Simulation summary

Q: What does r2SCAN+rVV10 give for orthorhombic AlHg$_{2}$RbSe$_{4}$ [I222, orthorhombic]?
A: The electron density of states mass is 0.26 m_e, the effective density of conduction states at 300 K is 3.3e+18 per cm³, the distance to the next conduction band is 2.67 eV, the hole mass is 1.4 m_e, the hole density of states mass is 1.3 m_e and the effective density of valence states at 300 K is 3.7e+19 per cm³.

Task: estimate the r2SCAN+rVV10 result for monoclinic C$_{6}$H$_{8}$Cl$_{3}$NO [P2$_{1}$/c, monoclinic].
Answer: electron density of states mass 5.8 m_e, effective density of conduction states at 300 K 3.5e+20 per cm³, distance to the next conduction band 0.00 eV, hole mass 3.4 m_e, hole density of states mass 4.8 m_e and effective density of valence states at 300 K 2.6e+20 per cm³